orthorhombic IrNb2B2 (Pnnm, no. 58)
functional: DFT (r2SCAN)
volume of the unit cell (20 atoms): 239.2 Å³

orthorhombic Hg2CaO2 (Cmc2_1, no. 36)
functional: DFT (r2SCAN)
unit cell volume (Z = 4): 376.2 Å³
volume per atom: 18.81 Å³

trigonal Cd2SrO3 (P-3m1, no. 164)
functional: DFT (r2SCAN)
volume of the conventional unit cell (Z = 1): 86.10 Å³
volume per atom: 14.35 Å³

PdThS3 (Pnma)
functional: r2SCAN+rVV10
volume of the conventional unit cell (Z = 4): 413.6 Å³

Zn2Ta2VO8 (C2/c)
functional: hybrid DFT (HSE06)
unit cell volume (52 atoms): 593.8 Å³
volume per atom: 11.42 Å³

monoclinic MoWZrO7 (C2/m, no. 12)
functional: r2SCAN+rVV10
unit cell volume (Z = 4): 631.6 Å³

Pb3Zn4Te7 (Cm)
functional: PBE0
unit-cell volume (28 atoms): 994.7 Å³
volume per atom: 35.52 Å³

3R-WSe2 (R3m, no. 160)
functional: GFN1-xTB (tight binding)
remark: doubtful: it relaxed to a cell whose proportions differ from the given one's by over 8%
unit cell volume (hexagonal axes, 9 atoms): 168.7 Å³

CrCo4 (I4/m)
functional: DFT (PBEsol)
remark: doubtful
cell volume V (Z = 2): 103.1 Å³

monoclinic HfSeTe (P2/m, no. 10)
functional: PET-OMAD-S+D3(BJ) (machine-learned potential)
unit cell volume (6 atoms): 147.9 Å³
volume per atom: 24.65 Å³

AgAu4Zn2Al (P4/mmm)
functional: r2SCAN+rVV10
unit cell volume (8 atoms): 127.8 Å³

triclinic Zr2MgTe4 (P-1, no. 2)
functional: DFT (r2SCAN)
cell volume: 398.0 Å³
number of atoms in the cell: 14

hexagonal CuAuCa2P2 (P-6m2, no. 187)
functional: DFT (LDA)
unit-cell volume: 111.9 Å³
number of atoms in the cell: 6

RbVP2O8 (C2/m)
functional: DFT (r2SCAN)
unit-cell volume (Z = 2): 345.9 Å³
volume per atom: 14.41 Å³

monoclinic Sc3Cu2CsTe6 (C2/m, no. 12)
functional: r2SCAN+rVV10
unit cell volume (24 atoms): 695.8 Å³
volume per atom: 28.99 Å³

rhombohedral W6Ti (R-3m, no. 166)
functional: HSE12s
unit-cell volume (hexagonal axes, 21 atoms): 329.6 Å³

triclinic Nb9TaTi6Al6Li8O50 (P1, no. 1)
functional: DFT (r2SCAN)
unit-cell volume: 928.8 Å³
number of atoms in the cell: 80

rhombohedral MoAgCl6 (R-3, no. 148)
functional: r2SCAN+U+rVV10
cell volume (hexagonal axes): 548.2 Å³
number of formula units Z: 3

orthorhombic BaS2 (Immm, no. 71)
functional: PBEsol+D3(BJ)
volume of the unit cell (Z = 2): 168.4 Å³

cubic Rb2Te
functional: DFT (PBE)
unit cell volume: 636.6 Å³
number of formula units Z: 4
volume per atom: 53.05 Å³

orthorhombic Cu2SrGeSe4 (Ama2, no. 40)
functional: r2SCAN+rVV10
unit-cell volume (32 atoms): 749.8 Å³

orthorhombic WHfN (Cmmm, no. 65)
functional: MACE-MPA-0 (machine-learned potential)
unit cell volume: 168.4 Å³
number of atoms in the cell: 12
volume per atom: 14.03 Å³

Ti2NH (P3m1)
functional: DFT (r2SCAN)
volume of the unit cell (4 atoms): 38.48 Å³

orthorhombic Si3GeO8 (Pmmm, no. 47)
functional: DFT (r2SCAN)
cell volume V: 98.01 Å³
number of formula units Z: 1

cubic Pd4CaSr (F-43m, no. 216)
functional: DFT (r2SCAN)
cell volume V (24 atoms): 468.5 Å³
volume per atom: 19.52 Å³

TaNbCoSi2 (Imm2)
functional: PET-OMat-S (machine-learned potential)
unit-cell volume: 142.0 Å³
number of formula units Z: 2

Hf4Te3Se3S2 (P3m1)
functional: DFT (r2SCAN)
cell volume (12 atoms): 341.8 Å³
volume per atom: 28.48 Å³

orthorhombic Zn2Hg2CdTe5 (Imm2, no. 44)
functional: PET-OMat-S (machine-learned potential)
unit cell volume: 674.7 Å³
number of formula units Z: 2

Fe3B7O13I boracite (F-43c, no. 219)
functional: r2SCAN+U
unit cell volume: 1822 Å³
number of atoms in the cell: 192

Y3Co (Pnma)
functional: DFT (r2SCAN)
volume of the conventional unit cell (16 atoms): 416.4 Å³
volume per atom: 26.02 Å³

Ag2ZnSiO4 (I-42m)
functional: DFT (PBEsol)
volume of the unit cell: 202.4 Å³
number of atoms in the cell: 16

hexagonal MoWN2 (P-6m2, no. 187)
functional: MACE-MPA-0 (machine-learned potential)
unit cell volume (8 atoms): 81.43 Å³